## CdNpO2(TeO3)2 (C2/m, No. 12)
r2SCAN+rVV10 results
CBM effective mass: 4.50 m₀

## BaLaAlO4 (I4mm, No. 107)
PBEsol results
CBM effective mass: 0.60 m₀